{"formula": "C20H24Cl2N8Ru", "sg": "I4", "xc": "r²SCAN+rVV10", "K/G": 3.21, "v_l [km s⁻¹]": 3.15, "transverse sound velocity [km s⁻¹]": 1.48, "v_m [km s⁻¹]": 1.66, "θ_D [K]": 230, "amorphous limit of the lattice thermal conductivity [W m-1 K-1]": 0.74}